Computed values

According to MS0, Sc3MgO (Pm-3m, #221) has a conventional cell volume of 91.07 Å³ and a number of formula units Z of 1. At the PBE level, TiVSb (P63/mmc, #194) shows a unit cell volume (Z = 2) of 103.3 Å³. According to HSE06, Ag2In2Mo9Se11 (C2/c, #15) has a cell volume V (96 atoms) of 2098 Å³. According to PET-MAD-S 1.6 (machine-learned potential), Mg3Zn3SSe5 (Cm) has a unit-cell volume of 573.2 Å³ and a number of formula units Z of 2. According to PBEsol, Mg5SSe4 (I-4m2, #119) has a cell volume V of 507.6 Å³, a number of atoms in the cell of 20 and a volume per atom of 25.38 Å³. At the r2SCAN+U level, MgNi4O8 (R-3m, #166) shows a volume of the conventional unit cell (hexagonal axes, Z = 3) of 400.9 Å³. According to PBEsol, BaSrCdP2 (Cmc21, #36) has a volume of the unit cell (20 atoms) of 550.3 Å³. At the PET-OMAD-S (machine-learned potential) level, ZrAgAl2 (P4/mmm, #123) shows a conventional cell volume of 69.37 Å³ and a number of atoms in the cell of 4. At the r2SCAN+rVV10 level, ScSbTe3 (Pnma, #62) shows a unit cell volume (Z = 4) of 651.6 Å³ and a volume per atom of 32.58 Å³. At the r2SCAN level, Mn4Fe2Ga3 (I4/mmm, #139) shows a unit-cell volume of 244.1 Å³, a number of atoms in the cell of 18 and a volume per atom of 13.56 Å³. According to r2SCAN, MgTi2Rh3 (P4/mmm) has a volume of the conventional unit cell (6 atoms) of 88.87 Å³ and a volume per atom of 14.81 Å³. At the r2SCAN level, lithium hydroxide (P4/nmm, #129) shows a unit cell volume of 52.74 Å³ and a number of atoms in the cell of 6.